{"formula": "Fe4V3", "sg": "R-3, rhombohedral", "xc": "DFT-r2SCAN", "site moments (V) [μB]": -1.39}